With HSE12s, we obtain for InGa₂Al₃Sb₄P₂ [P1, triclinic] (remark: doubtful: it includes the strain energy of another functional's geometry) an InGa₂Al₃Sb₆–InGa₂Al₃P₆ mixing energy (R3 endmembers as reference) of 45.94 meV/atom.